DFT results

With PET-OMat-S (machine-learned potential), we obtain for alpha-zirconium a unit cell volume (2 atoms) of 46.80 Å³ and a volume per atom of 23.40 Å³.